Simulation summary

Formula & Space group & Theory & Result \\
\hline
LaRhPd2Ga4 & R-3m & r2SCAN & unscreened free-electron (Drude) plasma energy 4.40 eV; smallest principal value of unscreened ħω_p 2.69 eV; lowest plasmon energy 13.96 eV; negative of the ratio of the real to the imaginary part of the permittivity at 633 nm 0.09; total solar absorptance of an opaque surface 42 %; VLT (10 nm film) 31 % \\
AlMgCa3 & Cmcm, #63 & r2SCAN & unscreened free-electron (Drude) plasma energy 3.42 eV; smallest principal value of unscreened ħω_p 3.29 eV; lowest plasmon energy 10.35 eV; negative of the ratio of the real to the imaginary part of the permittivity at 633 nm 0.85; total solar absorptance of an opaque surface 35 %; VLT (10 nm film) 47 % \\
Ti2Zn3In3 & Pmmm & r2SCAN & unscreened free-electron (Drude) plasma energy 4.49 eV; smallest principal value of unscreened ħω_p 4.32 eV; lowest plasmon energy 13.07 eV; total solar absorptance of an opaque surface 49 %; VLT (10 nm film) 24 %; width of the hyperbolic frequency range 0.00 eV \\
Hf2TaTe6 & C2/m & r2SCAN+rVV10 & unscreened free-electron (Drude) plasma energy 3.06 eV; smallest principal value of unscreened ħω_p 0.91 eV; lowest plasmon energy 17.76 eV; total solar absorptance of an opaque surface 59 %; VLT (10 nm film) 64 %; width of the hyperbolic frequency range 0.33 eV \\
AuSmAs2 & Cmce, #64 & r2SCAN & unscreened free-electron (Drude) plasma energy 3.47 eV; smallest principal value of unscreened ħω_p 1.14 eV; lowest plasmon energy 14.89 eV; total solar absorptance of an opaque surface 48 %; VLT (10 nm film) 21 %; width of the hyperbolic frequency range 0.53 eV \\
BeIr3Ce2 & R-3m, #166 & r2SCAN & unscreened free-electron (Drude) plasma energy 2.62 eV; smallest principal value of unscreened ħω_p 2.22 eV; lowest plasmon energy 14.63 eV; total solar absorptance of an opaque surface 39 %; VLT (10 nm film) 15 %; width of the hyperbolic frequency range 0.00 eV \\
SnGaPd4Mn2 & R-3m, #166 & r2SCAN & unscreened free-electron (Drude) plasma energy 5.84 eV; smallest principal value of unscreened ħω_p 5.37 eV; lowest plasmon energy 13.11 eV; negative of the ratio of the real to the imaginary part of the permittivity at 633 nm 0.59; total solar absorptance of an opaque surface 36 %; VLT (10 nm film) 48 % \\
In6YLa5 & Immm, #71 & r2SCAN & unscreened free-electron (Drude) plasma energy 2.87 eV; smallest principal value of unscreened ħω_p 2.62 eV; lowest plasmon energy 11.68 eV; negative of the ratio of the real to the imaginary part of the permittivity at 633 nm 0.17; total solar absorptance of an opaque surface 39 %; VLT (10 nm film) 21 % \\
AlPt7Ca2Si3 & I-4m2, #119 & r2SCAN & unscreened free-electron (Drude) plasma energy 3.26 eV; smallest principal value of unscreened ħω_p 1.66 eV; lowest plasmon energy 16.10 eV; negative of the ratio of the real to the imaginary part of the permittivity at 633 nm 0.04; total solar absorptance of an opaque surface 42 %; VLT (10 nm film) 20 % \\
Dy4Co3Ga16 & P4/mmm & r2SCAN & unscreened free-electron (Drude) plasma energy 2.76 eV; smallest principal value of unscreened ħω_p 1.57 eV; lowest plasmon energy 14.86 eV; total solar absorptance of an opaque surface 41 %; VLT (10 nm film) 15 %; width of the hyperbolic frequency range 0.00 eV \\
SnBa2Ge & Amm2, #38 & r2SCAN & unscreened free-electron (Drude) plasma energy 1.73 eV; smallest principal value of unscreened ħω_p 0.81 eV; lowest plasmon energy 10.06 eV; total solar absorptance of an opaque surface 60 %; VLT (10 nm film) 32 %; width of the hyperbolic frequency range 0.00 eV \\
Ta2Ir2In & P4/mbm & r2SCAN & unscreened free-electron (Drude) plasma energy 3.81 eV; smallest principal value of unscreened ħω_p 3.41 eV; lowest plasmon energy 14.87 eV; total solar absorptance of an opaque surface 44 %; VLT (10 nm film) 15 %; width of the hyperbolic frequency range 0.00 eV \\
CuNiCo2N & P4/mmm, #123 & r2SCAN & unscreened free-electron (Drude) plasma energy 3.18 eV; smallest principal value of unscreened ħω_p 3.00 eV; lowest plasmon energy 12.27 eV; negative of the ratio of the real to the imaginary part of the permittivity at 633 nm 0.01; total solar absorptance of an opaque surface 49 %; VLT (10 nm film) 32 % \\
GaZn3Au4 & I4/mmm, #139 & r2SCAN & unscreened free-electron (Drude) plasma energy 8.20 eV; smallest principal value of unscreened ħω_p 7.30 eV; lowest plasmon energy 11.63 eV; negative of the ratio of the real to the imaginary part of the permittivity at 633 nm 0.97; total solar absorptance of an opaque surface 20 %; VLT (10 nm film) 21 % \\
Pd2SrAsP & I4mm, #107 & r2SCAN & unscreened free-electron (Drude) plasma energy 4.83 eV; smallest principal value of unscreened ħω_p 4.35 eV; lowest plasmon energy 13.88 eV; total solar absorptance of an opaque surface 49 %; VLT (10 nm film) 42 %; width of the hyperbolic frequency range 0.00 eV \\
GaIr2Mg3Ca2 & Cm, #8 & r2SCAN & unscreened free-electron (Drude) plasma energy 3.54 eV; smallest principal value of unscreened ħω_p 2.78 eV; lowest plasmon energy 12.24 eV; negative of the ratio of the real to the imaginary part of the permittivity at 633 nm 0.33; total solar absorptance of an opaque surface 39 %; VLT (10 nm film) 30 % \\